DFT results

Calculations on Sb on Te's site in KLaTe2 (R-3m) with r2SCAN+rVV10 with HSE06 band edges yield a charge-state transition level (0/-) referenced to the VBM of 1.01 eV and a charge-state transition level (0/-) under the CBM of 1.19 eV.